B2 MnNi (uniaxially strained by +4.5% along [111], zero transverse strain) was studied in hybrid DFT (HSE06), where its net moment equals 2.50 μB/atom.
A (10-1) slab of V5TiC6 (space group C2/m) was studied in DFT (r2SCAN), where its surface energy equals 1.43 J/m2.